GaSb3P6O24 (No. 146) / r2SCAN meta-GGA / energy above the ground-state hull 0.0 meV per atom / energy of cohesion 5.00 eV/atom / ρ 3.79 g/cm³ / formation energy E_f calculated with spin–orbit coupling (SOC) -2.084 eV/atom